Calculated properties

When M-type lutetium tantalate (space group C2/c, monoclinic) is calculated with r2SCAN meta-GGA, the cell volume (Z = 4) is 284.0 Å³.

We ran r2SCAN meta-GGA on CrIr5 (space group Cmmm, orthorhombic) and found that its cell volume is 167.1 Å³ and its number of formula units Z is 2.

When In2NAs (space group P3m1, trigonal) is calculated with PET-MAD-S 1.6 (machine-learned potential), the cell volume is 170.7 Å³ and the number of formula units Z is 2.

We ran DFT-LDA on B5P2As2Sb (space group Imm2) and found that its cell volume is 264.3 Å³ and its number of atoms in the cell is 20.

We ran r2SCAN meta-GGA on TbNiGa (space group Pnma, orthorhombic) and found that its cell volume is 213.2 Å³ and its number of formula units Z is 4.

When ordered In2P0.5Sb0.5Bi (space group P-4m2, tetragonal) is calculated with r2SCAN meta-GGA, the cell volume (8 atoms) is 273.5 Å³ and the volume per atom is 34.19 Å³.

We ran non-SCC DFTB (tight binding) on silicon carbide (space group P3m1, trigonal) and found that its cell volume is 105.4 Å³ and its number of formula units Z is 5.

We ran DFT (PBEsol) on Zn16SbSe15 (space group Cm, monoclinic) and found that its cell volume is 1450 Å³ and its number of atoms in the cell is 64.

We ran DFT (PBEsol) on In3Al2GaP3As3 (space group Cm, monoclinic) and found that its cell volume (24 atoms) is 577.9 Å³.

We ran r2SCAN+rVV10 on In2Ge3Sb2 (space group Pmn21, orthorhombic) and found that its cell volume (28 atoms) is 829.1 Å³ and its volume per atom is 29.61 Å³.

When cesium strontium bromide (space group Cm, monoclinic) is calculated with MACE-MPA-0 (machine-learned potential) (remark: doubtful), the cell volume (Z = 2) is 433.4 Å³.

We ran DFT (PBEsol) on Hf2GeSiO8 (space group Cmm2) and found that its cell volume (24 atoms) is 250.9 Å³.

We ran SevenNet-0 (machine-learned potential) on RuCoO3 (space group R-3, rhombohedral) and found that its cell volume (hexagonal axes, 30 atoms) is 321.1 Å³.

We ran r2SCAN meta-GGA on Y7IrPd40Sn8 (space group I4/mmm) and found that its cell volume is 1994 Å³ and its number of formula units Z is 2.

When platinum diselenide (space group Pa-3, cubic) is calculated with rMS-RPBEl, the cell volume is 233.9 Å³ and the number of formula units Z is 4.

We ran DFT (PBEsol) on Li2PdGa (space group F-43m, cubic) and found that its cell volume (Z = 4) is 217.2 Å³.

We ran r2SCAN meta-GGA on CsP3 (space group I4/mcm, tetragonal) and found that its cell volume (Z = 4) is 610.3 Å³.

When K6MnO4 (space group P63mc, hexagonal) is calculated with DFT (PBEsol), the cell volume (22 atoms) is 407.5 Å³ and the volume per atom is 18.52 Å³.

When NaPt2S3 (space group P63mc, hexagonal) is calculated with r2SCAN meta-GGA, the cell volume is 493.2 Å³ and the number of formula units Z is 4.

When BaSrV2O6 (space group P63/mmc, hexagonal) is calculated with r2SCAN meta-GGA, the cell volume is 249.6 Å³ and the number of formula units Z is 2.

When SrIn2Se2 (space group R-3m, rhombohedral) is calculated with r2SCAN+rVV10, the cell volume (hexagonal axes, 15 atoms) is 436.1 Å³ and the volume per atom is 29.07 Å³.

When α-gadolinium metaborate is calculated with r2SCAN meta-GGA, the cell volume (Z = 4) is 392.0 Å³.

When ordered Sc0.4In0.2Al0.4N (space group Cm, monoclinic) is calculated with DFT (PBE), the cell volume is 214.4 Å³, the number of atoms in the cell is 20 and the volume per atom is 10.72 Å³.

When Ba2AsF (space group P4/nmm, tetragonal) is calculated with r2SCAN+rVV10, the cell volume (8 atoms) is 234.7 Å³.

When Ti4NiGe3 (space group I4/mcm, tetragonal) is calculated with r2SCAN meta-GGA (remark: doubtful), the cell volume is 480.9 Å³, the number of atoms in the cell is 32 and the volume per atom is 15.03 Å³.

We ran DFT (PBE) on Fe7Ni (space group P4/mmm) and found that its cell volume (Z = 1) is 92.50 Å³.

When Rb2NaVF6 (space group R-3m) is calculated with r2SCAN+U, the cell volume (hexagonal axes) is 451.8 Å³ and the number of atoms in the cell is 30.

When Li4Sn3S8 (space group R-3m, rhombohedral) is calculated with r2SCAN meta-GGA, the cell volume (hexagonal axes, Z = 3) is 914.4 Å³ and the volume per atom is 20.32 Å³.

We ran r2SCAN meta-GGA on Ca2Ir4ZnAs3 (space group P-4m2, tetragonal) and found that its cell volume is 177.0 Å³, its number of formula units Z is 1 and its volume per atom is 17.70 Å³.

When NaAgGaAlO4 (space group C2, monoclinic) is calculated with DFT (PBEsol), the cell volume (48 atoms) is 614.7 Å³.

When In4NAs3 (space group R3m, rhombohedral) is calculated with DFT (PBEsol), the cell volume (hexagonal axes) is 594.5 Å³, the number of atoms in the cell is 24 and the volume per atom is 24.77 Å³.

We ran r2SCAN meta-GGA on Pt2GaSi (space group P21/m) and found that its cell volume (8 atoms) is 123.8 Å³ and its volume per atom is 15.47 Å³.